DFT results

According to r2SCAN+rVV10, K2NiS2 (Cmc2_1) has a volumetric mass density of 2.93 g/cm³, a decomposition energy ΔEd (compound minus competing phases) of 26 meV per atom and an atomization energy per atom of 3.60 eV/atom.
According to r2SCAN meta-GGA, LiSr2(BO3)F2 (P-42_1m) has a volumetric mass density of 4.21 g/cm³, a decomposition energy ΔEd (compound minus competing phases) of 64 meV per atom and an atomization energy per atom of 5.66 eV/atom.
At the r2SCAN+rVV10 level, VReCl6 (R3) shows a volumetric mass density of 4.19 g/cm³ and an atomization energy per atom of 3.88 eV/atom.
According to r2SCAN meta-GGA, K3ZrBBr10 (R3m) has a volumetric mass density of 2.74 g/cm³, a decomposition energy ΔEd (compound minus competing phases) of 31 meV per atom and an atomization energy per atom of 3.35 eV/atom.